Computed values

r2SCAN+U gives monoclinic Fr₃NpF₇ (Cm) a depth of the other spin channel's band edge below the valence band maximum of 2.08 eV and an E_CBM(opposite spin) − E_CBM of 0.57 eV.
r2SCAN+rVV10 gives trigonal CeYGeCl₂ (P3m1) a cohesive energy Ec of 4.99 eV/atom and a density ρ of 4.47 g/cm^3.
r2SCAN+U and PBEsol+U gives triclinic Sr₂NiIrO₆ (P1) a frequency ω of the strongest infrared-active mode of 612 cm^-1, a maximum IR mode intensity of 1785 km/mol, a sum of IR intensities of 9654 km/mol and a highest infrared-active longitudinal optical mode frequency of 758 cm^-1.
HSE06 predicts that monoclinic ReN₂ (rhenium dinitride) (P2₁/c) has a calculated smallest direct band-gap energy Eg,dir of 0.77 eV, a calculated band gap including spin-orbit coupling of 0.19 eV and a calculated min. direct gap (incl. SOC) of 0.75 eV.
r2SCAN predicts that tetragonal LaRh₂Zn₂ (I4/mmm) has a spectral width of the hyperbolic regime of 0.00 eV and a mean imaginary dielectric constant ε₂ due to interband transitions at wavelengths of 800 to 2500 nm of 25.
r2SCAN gives Sr3(BH4)3(BO3) (Cmc21) an E_hull of 0.0 meV/atom, a cohesive energy Ec of 4.14 eV/atom and a density ρ of 2.49 g/cm^3.
r2SCAN gives La2InGa3 (Fmmm) a free-carrier plasma frequency of 3.54 eV, a Fermi-surface rms average of vF of 5.18 ×10⁵ m/s, an electrical resistivity times electron MFP of 21.1 ×10⁻¹⁶ Ω m², a lowest plasma frequency ωp of 3.04 eV, a maximum Drude plasma frequency of 3.87 eV and a ρ0λ along the best axis of 18.0 ×10⁻¹⁶ Ω m².
PBEsol gives monoclinic Cd₂ZnSe₃ (Cc) a minimum optical phonon frequency ω_min at the Γ point (imaginary modes negative) of 37.06 cm^-1.
r2SCAN predicts that Sc3Sb2S (P-3m1) has an unscreened plasma energy of the conduction electrons of 3.23 eV, a minimum unscreened ħω_p over polarizations of 2.18 eV, a first (lowest) plasmon energy of 16.89 eV, an opaque-surface solar absorptance α_sol of 56 %, a visible light transmittance of a 10 nm film of 34 % and a spectral width of the hyperbolic regime of 0.13 eV.
r2SCAN predicts that a neutral S-site vacancy in kesterite-type copper zinc tin sulphide (S-rich) has an energy of formation of 2.0 eV.
r2SCAN gives cubic Pt₃O₄ (triplatinum tetroxide) (Pm-3n) a position of the reflectivity dip of 630 nm and a reflectance at the dip of 17 %.
r2SCAN predicts that orthorhombic ZrAuInGa (Pmmm) has an avg. Bader charge (Zr) of 1.43 e, an avg. Bader charge (Au) of -1.16 e, an avg. Bader charge (In) of 0.11 e and an avg. Bader charge (Ga) of -0.38 e.
r2SCAN predicts that orthorhombic ZrCoZn₂ (Cmcm) has a ΔEf of -0.2 eV/atom.
r2SCAN predicts that Sr2Ru3O10 (P-1) has a shortest Ru–O distance of 1.78 Å and a shortest Sr–O distance of 2.49 Å.
r2SCAN predicts that Fe6IrSi (P4/mmm) has a volume magnetization μ0M of 2.01 T and a spin polarization of the density of states at the Fermi level of -46 %.
r2SCAN+rVV10 predicts that monoclinic CsScGeS₃ (P2₁/m) has an energy separation ΔE to the next valence band of 0.89 eV.
r2SCAN predicts that tetragonal HfMn₃Pt₁₂ (P4/mmm) has a ηQ(Hf) of 0.00.
r2SCAN with spin–orbit coupling gives electrons in BaAl2Ti2O8 (P-3) (remark: The electrons are so heavy that they may hop rather than move in bands, which the calculation assumes) an absolute Seebeck coefficient S(T = 300 K) at doping level N = 1e+18 cm⁻³ of -832 μV/K, an absolute Seebeck coefficient S(T = 300 K) at doping level N = 1e+19 cm⁻³ of -634 μV/K, an absolute Seebeck coefficient S(T = 300 K) at doping level N = 1e+20 cm⁻³ of -435 μV/K and an absolute Seebeck coefficient S(T = 300 K) at doping level N = 1e+21 cm⁻³ of -236 μV/K.
r2SCAN gives trigonal Ca₃Au₄Zn₂In₂ (P-3m1) a DOS at the Fermi level of 0.41 per eV per atom.
PBEsol predicts that orthorhombic MnAg₆Pt₂ (Immm) (spins ferromagnetic) has a mean atomic volume of 16 Å3/atom.
r2SCAN+rVV10 with HSE06 band edges predicts that F-43m GaSb(100) contacted by Cmcm HfGe₂(010) (remark: this method failed a lab check: a barrier's change between two metals on one substrate) has an n-type Schottky barrier of 0.41 eV and a p-type Schottky barrier of 0.20 eV.
r2SCAN+U gives the (201) surface of orthorhombic Mg₃CdV₄F₁₆ (Cmm2) (remark: may be polar) a surface energy per unit area of 0.8 J m-2.
r2SCAN+rVV10 gives Fm-3m SrCl₂(110) deposited on F-43m GaAs(110) a work of separation of 0.316 J m-2, a minimum atom–atom distance between film and substrate of 2.37 Å and a dipole-induced potential shift at the interface of -1.31 eV.
r2SCAN gives monoclinic Cu₅Zn (C2/m) an unscreened plasma energy of the conduction electrons of 9.03 eV, a minimum unscreened ħω_p over polarizations of 8.75 eV, a Q_LSP (−ε′/ε″) at 633 nm of 3.5, an opaque-surface solar absorptance α_sol of 16 %, a visible light transmittance of a 10 nm film of 47 % and a mean imaginary dielectric constant ε₂ due to interband transitions at wavelengths of 800 to 2500 nm of 4.1.
r2SCAN+rVV10 predicts that Bi4In2S9 (P-3c1) has a density ρ of 5.88 g/cm^3, an energy relative to the most stable decomposition products of 69 meV/atom and a cohesive energy Ec of 3.37 eV/atom.
r2SCAN+rVV10 predicts that monoclinic AgCuCl₄ (C2/c) has an E(VB) − E(VB−1) in the spin channel of the valence-band maximum of 0.00 eV.
r2SCAN predicts that rhombohedral Zr₃Ru₄Al (R-3m) (remark: metallic, and in good metals electrons carry most of the heat) has a bulk modulus divided by modulus of rigidity of 2.15, a longitudinal elastic wave velocity (vl) of 6.01 km/s, a shear-wave speed cs of 3.22 km/s, a Debye-averaged speed of sound of 3.60 km/s, a Debye temperature (ΘD) of 422 K and a theoretical minimum κL of 1.1 W/m·K.
r2SCAN predicts that orthorhombic Sn₃Si₆C (Imm2) (at 2 GPa) has a unit cell dimension a of 3.875 Å, a unit-cell edge length b of 3.901 Å, a c-axis lattice parameter of 28.16 Å, a density ρ of 4.188 g/cm^3, a mean nearest-neighbour distance of 2.326 Å and a shortest center-to-vertex distance in the Sn coordination polyhedron of 2.284 Å.
r2SCAN+U predicts that Ba2CrNbO6 (P63/mmc) has an avg. Bader charge (Ba) of 1.59 e, an avg. Bader charge (Cr) of 1.82 e, an avg. Bader charge (Nb) of 2.82 e and an avg. Bader charge (O) of -1.31 e.
r2SCAN predicts that monoclinic Sc₅S₂ (C2/c) has a Vzz(S) of 2.38 ×10²¹ V/m², a ηQ(S) of 0.56, a S quadrupolar coupling constant CQ (absolute value) of 4.00 MHz and a highest S NQR frequency of 2.10 MHz.
r2SCAN+rVV10 predicts that Fm-3m Pt(110) deposited on Fd-3m MgAl₂O₄(110) (remark: this method failed a lab check: work of separation) has a work of separation of 1.39 J m-2.
r2SCAN predicts that a neutral In-site vacancy (4-fold site) in trigonal In₂AlN₂As (P3m1) (24-atom cell) has an electronic density of states near the Fermi level (within about 0.4 eV) of 0.371 states/eV per atom.